CaInVCl6 in P312 was studied in r²SCAN+U+rVV10, where its electron mass (in the ab plane) equals 36 m_e and its electron mass (along c) equals 8.8 m_e.